formula & space group & system & method & lowest optical phonon frequency at Γ (imaginary shown as negative) [cm⁻¹] \\
\hline
Hf5W & P4/mmm & - & HISS & 63.32 \\
Cd3Hg3S2Se4 & P3m1 & - & Stillinger-Weber (force field) & 27.72 \\
Hf2MnTi3 & R-3m & - & optPBE-vdW & 93.01 \\
ordered In0.4Ga0.4Al0.2As & I-4m2 & +1.6% (001) biaxial strain & DFT (r2SCAN) & 50.42 \\
LiTe2Y & I41/amd & - & MACE-MPA-0+D3(BJ) (machine-learned potential) & 39.94 \\
FO3SeY & P21/m & - & DFT-PBEsol & 49.62 \\
hcp Ag & P63/mmc & +2% biaxial strain in the (11-20) plane & DFT (r2SCAN) & 53.98 \\
ordered Ca2Pd2Zn0.5Hg0.5 & C2/m & - & DFT (r2SCAN) & 44.36 \\